Fe3Sn2Pb in P-6m2 by GGA-PBEsol => unit-cell volume 106.9 Å³, number of atoms in the cell 6
Mn₂IrCo₂PdAl₂ in P4̄m2 by GGA-PBEsol => unit cell volume (Z = 1) 100.8 Å³, volume per atom 12.60 Å³
BaPdSiGe₂ in I4mm by MS0 => unit cell volume 207.1 Å³, number of atoms in the cell 10, volume per atom 20.71 Å³
LaLuCu₂O₂S₂ in P4mm by r²SCAN => unit cell volume (8 atoms) 125.8 Å³
perovskite ErVO₃ by r2SCAN+U => unit cell volume (20 atoms) 219.8 Å³
HfNb2B4 in Immm by r²SCAN => volume of the conventional unit cell 150.5 Å³, number of atoms in the cell 14, volume per atom 10.75 Å³
CrVCo4Al2 in R-3m by GGA-PBEsol => volume of the conventional unit cell (hexagonal axes, 24 atoms) 272.6 Å³
Nb₅WCo₄ in P4/mmm by GGA-PBEsol => unit cell volume (10 atoms) 143.4 Å³, volume per atom 14.34 Å³